Calculated properties

At the DFT (PBEsol) level, HfZnO3 (No. 148) shows a density of 8.495 g/cm³, a mean distance to the nearest neighbour of 2.028 Å, a lattice constant a of 5.321 Å, a lattice constant c of 13.96 Å and a mean distance from the Zn site to its 6 nearest neighbours of 2.159 Å.
According to r²SCAN+rVV10, MoSnTiO7 (No. 11) has a density of 5.02 g/cm³, an energy above competing phases of 77 meV/atom and a cohesive energy of 5.79 eV/atom.
According to r2SCAN meta-GGA, In4Sb3N (No. 215) has a density of 5.96 g/cm³, an energy above competing phases of 221 meV/atom, a cohesive energy of 2.74 eV/atom and a states at Fermi level of 0.34 per eV per atom.
At the r2SCAN meta-GGA level, MoTi5N6 (No. 189) shows a density of 5.952 g/cm³, a mean distance to the nearest neighbour of 2.146 Å, a lattice constant a of 4.981 Å, a lattice constant c of 5.445 Å and a mean distance from the Ti site to its 6 nearest neighbours of 2.147 Å.
According to r²SCAN+rVV10, glassy Hf0.63Si0.31Sr0.06OxNy (N/(N+O) = 0.33) (remark: a learned potential made the glass) has a density of 7.356 g/cm³, a Young's modulus of 140.096 GPa, a mean coordination of the cations of 5.438, a mean bond length of 2.064 Å and a formation energy of -2.779 eV/atom.
According to r2SCAN meta-GGA, Zn3Pd3IrMn2 (No. 2) has a density of 10.77 g/cm³, an energy above competing phases of 35 meV/atom, a cohesive energy of 3.86 eV/atom and a states at Fermi level of 0.30 per eV per atom.
According to r2SCAN meta-GGA, ScAuSi (F-43m) has a density of 7.68 g/cm³, an energy above competing phases of 67 meV/atom and a cohesive energy of 4.78 eV/atom.
According to r²SCAN+rVV10, glassy Al0.8Si0.14Zr0.06O1.6 (remark: a learned potential made the glass) has a density of 3.25 g/cm³.
According to r²SCAN+rVV10, silicon lanthanum oxide glass (La/(Si+La) = 0.07) (remark: a learned potential made the glass) has a density of 2.483 g/cm³, a Young's modulus of 65.505 GPa, a mean coordination of the cations of 4.104, a mean bond length of 1.695 Å and a formation energy of -3.018 eV/atom.
According to r²SCAN+rVV10, Ag3LaSb2 (No. 139) has a density of 8.39 g/cm³, an energy above competing phases of 39 meV/atom, a cohesive energy of 3.76 eV/atom and a states at Fermi level of 0.38 per eV per atom.
According to r2SCAN meta-GGA, Ag4RuO5 (P-1) has a density of 7.38 g/cm³, an energy above competing phases of 17 meV/atom, a cohesive energy of 3.66 eV/atom and a states at Fermi level of 0.06 per eV per atom.
According to r²SCAN+rVV10, amorphous Ta63La21Hf16 oxide (remark: a learned potential made the glass) has a density of 7.674 g/cm³, a Young's modulus of 93.013 GPa, a mean coordination of the cations of 6.226, a mean bond length of 2.125 Å and a formation energy of -3.307 eV/atom.
According to r2SCAN meta-GGA, InSiSe3 (No. 162) has a density of 4.81 g/cm³, an energy above competing phases of -34 meV/atom and a cohesive energy of 3.55 eV/atom.
According to r²SCAN+rVV10, amorphous Ta76La16Ti8 oxide (remark: a learned potential made the glass) has a density of 7.122 g/cm³, a Young's modulus of 89.622 GPa, a mean coordination of the cations of 5.917, a mean bond length of 2.073 Å and a formation energy of -3.175 eV/atom.
According to r2SCAN meta-GGA, Al2CuSc (No. 225) has a density of 4.24 g/cm³, a cohesive energy of 3.98 eV/atom and a states at Fermi level of 0.336 per eV per atom.
According to r2SCAN meta-GGA, Zr2MnCo4SnSb2 (P3m1) has a density of 8.36 g/cm³, an energy above competing phases of 92 meV/atom, a cohesive energy of 4.61 eV/atom and a states at Fermi level of 0.26 per eV per atom.
According to DFT (PBEsol), Zn2Fe5Cr (No. 139) (remark: doubtful) has a density of 8.619 g/cm³, a mean distance to the nearest neighbour of 2.449 Å, a lattice constant a of 3.552 Å, a lattice constant c of 14.11 Å and a mean distance from the Zn site to its 12 nearest neighbours of 2.557 Å.
According to r2SCAN meta-GGA, BaAlO2(O2) (P-3m1) has a density of 5.29 g/cm³, an energy above competing phases of 205 meV/atom, a cohesive energy of 5.09 eV/atom and a states at Fermi level of 0.32 per eV per atom.
At the r2SCAN meta-GGA level, Ag2In6Sn (C2/m) shows a density of 7.34 g/cm³.
According to r2SCAN meta-GGA, TaIrGe (P-43m) has a density of 13.18 g/cm³, a mean distance to the nearest neighbour of 2.595 Å and a lattice constant a of 6.079 Å.
According to r²SCAN+U, SrMnWO6 (P312) has a density of 5.84 g/cm³ and an energy above competing phases of 39 meV/atom.
At the a learned potential level, amorphous As44Se56 shows a density of 4.251 g/cm³, a number density of 33.167 atoms/nm³ and a mean coordination of 2.448.
At the r²SCAN+rVV10 level, glassy Nb0.58Zr0.18Te0.24O2.29 (remark: a learned potential made the glass) shows a density of 4.861 g/cm³, a Young's modulus of 72.907 GPa, a mean coordination of the cations of 5.376, a mean bond length of 1.997 Å and a formation energy of -2.593 eV/atom.
According to r2SCAN meta-GGA, MgCu2-type Fe2Y has a density of 6.68 g/cm³, an energy above competing phases of 56 meV/atom, a cohesive energy of 4.44 eV/atom and a states at Fermi level of 1.14 per eV per atom.